Calculated properties

compound, space group, method, "cell volume (hexagonal axes, 24 atoms) [Å³]"
α-TiCl3, R-3, PBE+D3(BJ), 540.9